DFT results

Crystal  Symmetry  Theory  Unit cell volume (Z = 2) [Å³]
Al4 Y3  Immm, #71  r2SCAN  322.8